Simulation summary

Formula  Space group  Functional  Result
In4As3Bi  P-43m, #215  HSE06  cell volume V (8 atoms) 246.2 Å³
zincblende GaP  -  GFN1-xTB (tight binding)  unit cell volume (Z = 4) 180.2 Å³
WRuSn  F-43m, #216  r²SCAN  unit cell volume (Z = 4) 225.0 Å³
TmPdIn  P-62m, #189  r²SCAN  unit cell volume 189.2 Å³; number of atoms in the cell 9; volume per atom 21.02 Å³
Yb3Zn3Bi4  I-43d, #220  r²SCAN  unit cell volume (40 atoms) 1032 Å³; volume per atom 25.79 Å³
β-TeI  -  r2SCAN+rVV10  cell volume V 619.7 Å³; number of formula units Z 8
cubic HfO2  Fm-3m  GGA-PBEsol  conventional cell volume (12 atoms) 128.6 Å³
InGaScAlS6  R3, #146  WC  unit cell volume (hexagonal axes, Z = 3) 590.0 Å³